Calculated properties

r2SCAN meta-GGA gives Sc3GaN [Pm-3m] a magnetic moment per formula unit of 0.00 μB.
r2SCAN+rVV10 gives Li2SbAsTe4 [R-3m] a net magnetisation of 0.00 μB per formula unit.
DFT-LDA predicts that CuTi3 [Fm-3m] has a magnetic moment per formula unit of 0.00 μB.
rSCAN gives Mn2SeTe [Pmmn] (remark: not the ground state) a net moment of 9.96 μB/formula unit.
DFT (PBE) predicts that Cu3Sb4O6F6 [I23] has a magnetic moment of 3.00 μB/formula unit.
HSE06+D3 gives InOCl [Pmmn] a net moment of 0.00 μB/formula unit.
DFT (PBEsol) gives Rh4Co5Ni [P-6m2] (remark: another spin order may be lower) a magnetic moment of 10.04 μB per formula unit.
r2SCAN meta-GGA gives Hg7CdGa16O32 [P-43m] a total magnetic moment of 0.00 μB/formula unit.
r2SCAN+D4 predicts that H2SeO4 [P2_12_12_1] has a net moment per formula unit of 0.00 μB.
rev-vdW-DF2 predicts that Th3Pr2 [R-3m] (remark: 4f moments left out) has a net moment of 0.00 μB/formula unit.
r2SCAN+rVV10 predicts that InO2H [Pmn2_1] has a total magnetic moment of 0.00 μB/formula unit.
r2SCAN meta-GGA predicts that Ta2O5 [C2/m] has a total spin moment per formula unit of 0.00 μB.
r2SCAN meta-GGA gives Na2Te [P63/mmc] a magnetic moment of 0.00 μB per formula unit.
r2SCAN meta-GGA gives PdTiAs [P-62m] a total magnetic moment of 0.00 μB per formula unit.
BEEF-vdW gives Co4ZrP2 [P4_2/mnm] (remark: other calculations of this phase find no net moment) a magnetic moment of 1.58 μB/formula unit.
r2SCAN+rVV10 gives Tl2KO2F3 [R-3m] a total magnetic moment per formula unit of 0.00 μB.
r2SCAN meta-GGA predicts that Cs2O [P4_2/mnm] has a total magnetic moment per formula unit of 0.00 μ_B.
r2SCAN+rVV10 predicts that PdBaP [P2_1/c] has a magnetic moment of 0.00 μB/formula unit.
r2SCAN+rVV10 gives SnHgS [P2_1/m] a total spin moment of 0.00 μB per formula unit.
TPSS gives Cs3CoBr5 [I4/mcm] a total spin moment per formula unit of 3.00 μB.
r2SCAN+rVV10 predicts that Mg3PoSe2 [I-4m2] has a net magnetisation of 0.00 μB per formula unit.
r2SCAN meta-GGA predicts that NiScBaF7 [C2/c] (remark: another spin order may be lower) has a magnetic moment of 2.0 μB per formula unit.
r2SCAN+rVV10 gives Sn15Zn16CuSb16As16 [P1] a net magnetisation of 0.00 μB per formula unit.
HSE06 hybrid DFT gives TlTeI3 [P1] a total magnetic moment of 0.00 μB per formula unit.
r2SCAN meta-GGA gives Ir2Mo [Pnma] a net magnetisation of 0.00 μB per formula unit.
HSE06 hybrid DFT predicts that AlGd2Li2NaSi2O8F4 [Ibca] (remark: the magnetic order is undecided) has a magnetic moment of 0.00 μB per formula unit.
B3LYP gives MnBr2 [P4/nbm] a total magnetic moment of 0.00 μB/formula unit.
r2SCAN meta-GGA predicts that LaHCl [P4/nmm] has a net magnetic moment of 0.00 μB per formula unit.
r2SCAN meta-GGA predicts that Zn3HgTe4 [I-42m] has a magnetic moment of 0.00 μB/formula unit.
r2SCAN meta-GGA predicts that Ca10Cs5Br2Cl2F21 [C2] has a magnetic moment per formula unit of 0.00 μB.
r2SCAN+rVV10 predicts that AlFeTi2O6 [Pmm2] (remark: another spin order may be lower) has a total magnetic moment per formula unit of 6.04 μB.
r2SCAN meta-GGA predicts that Sr6MgZr(BO3)6 [R-3] has a total spin moment of 0.00 μB per formula unit.